r²SCAN run on In1 Ir2 Y2 (Immm), ε_biax = -1.5% in the (100) plane finished: largest Ir–ligand distance in the first coordination shell = 3.252 Å, lattice strain Δd/d0 of the (100) planes = 1.535 %